First-principles data

InAl7N5AsP2 (Pm), uniaxial [010] strain of +1% by DFT (r2SCAN) → largest P–ligand distance in the first coordination shell 2.404 angstrom
ordered In0.75Ga0.25P (Amm2) by DFT (r2SCAN) → largest P–ligand distance in the first coordination shell 2.575 angstrom